Crystal	Symmetry	Functional	γ [mJ/(mol K²)]
HfZrCoAs	P2$_{1}$/m, No. 11	PBEsol+DMFT	7.220